silver fluorosulfonate (P2₁, no. 4) / r2SCAN / conventional cell volume (Z = 4): 334.3 Å³
NaYIn₂Br₆ (sodium yttrium indium bromide) (R3, no. 146) / PBEsol / conventional cell volume (hexagonal axes, Z = 3): 1001 Å³
Ti₃B₂ (titanium boride) (Cmcm, no. 63) / r2SCAN / conventional cell volume (20 atoms): 246.8 Å³
calcium metatantalate (C2/m, no. 12) / vdW-DF-C09 / conventional cell volume: 244.7 Å³ / number of atoms in the cell: 18 / volume per atom: 13.60 Å³
La₂Ge₂Te (R-3m, no. 166) / PBEsol / conventional cell volume (hexagonal axes): 405.6 Å³ / number of formula units Z: 3
MgCdSTe (P4/mmm, no. 123) / PET-MAD-S 1.6 (machine-learned potential) / conventional cell volume: 94.38 Å³ / number of formula units Z: 1
Sc₆CuTeSe (P-62m, no. 189) / PBEsol / conventional cell volume (Z = 2): 362.9 Å³
TiNb2V (P4/mmm) / r2SCAN / conventional cell volume (Z = 1): 67.60 Å³